DFT results

With r²SCAN+rVV10, we obtain for Ba3Al3N5 (space group P-1) a modulus of rigidity of 47 GPa and a Young modulus of 122 GPa.

With DFT-r2SCAN, we obtain for Cu$_{15}$Zn$_{4}$In (space group P4/mmm) a plasma frequency ω$_{p}$ of 7.84 eV, an RMS Fermi velocity of 10.2 ×10⁵ m/s, a bulk resistivity × electron mean free path of 8.37 ×10⁻¹⁶ Ω m², a minimum plasma energy ħω_p of 7.48 eV, a plasma frequency along the direction where it is highest of 8.01 eV and a best-axis ρλ of 8.01 ×10⁻¹⁶ Ω m².

With DFT-r2SCAN, we obtain for Mg$_{8}$PtGe$_{2}$ (space group C2/m) a bulk elastic modulus of 55 GPa.

Calculations on ordered Sn$_{0.2}$Ge$_{0.8}$Se (space group R3m) with r²SCAN+rVV10 yield a ρ of 5.61 g cm⁻³, a signed distance to the hull of all other phases (positive above) of 61 meV per atom and an E$_{coh}$ of 3.55 eV per atom.

With r²SCAN+rVV10, we obtain for KAuThSe$_{3}$ (space group Cmcm) a conduction-band effective mass of 0.36 m_0.

With r²SCAN with HSE06 band edges, we obtain for beryllium replacing boron in Cu$_{2}$GaBS$_{4}$ (space group I$\bar{4}$) (defect formation energy minimized over growth conditions) a defect formation enthalpy with the Fermi energy at midgap of -0.44 eV.

With DFT-HSE06, we obtain for Lu$_{8}$O$_{8}$H$_{7}$F (space group R3m) a harmonic average of the effective mass of holes over crystal directions of 1.105 m_0 and a formation energy referenced to the R$\bar{3}$m phases of LuOF and LuOH of 4.316 meV per atom.

Calculations on ScNbCo$_{2}$Sb$_{2}$ (space group Pmn2$_{1}$) with DFT-r2SCAN yield a shortest Nb–Co distance of 2.40 Å, a shortest Co–Sb distance of 2.52 Å and a shortest Sc–Co distance of 2.62 Å.

With DFT-r2SCAN, we obtain for Cu2Au7 (space group P-31m) a bulk elastic modulus of 153 GPa.

With r²SCAN+rVV10 shifted to the HSE06 gap, we obtain for CBr$_{3}$F (space group Pnma) a direct absorption onset at α = 1 μm⁻¹ of 4.69 eV, a calculated absorption edge offset above E$_{g}$ of 0.05 eV, a direct absorption onset at α = 10 μm⁻¹ of 5.01 eV, a 589 nm absorption coefficient due to k-conserving transitions of 0.00 per μm and an ideal solar cell efficiency for a 0.5 μm thick absorber with direct absorption only of 0.0 %.

Calculations on Ca$_{3}$GeO (space group Pnma) with DFT-r2SCAN yield a b-axis hole effective mass of 0.15 m_0, a hole effective mass along [001] of 0.17 m_0 and a hole mass along the a-axis of 0.18 m_0.

With DFT-HSE06, we obtain for Cs$_{2}$NaScCl$_{6}$ double perovskite a calculated E$_{gap}$ of 5.6 eV.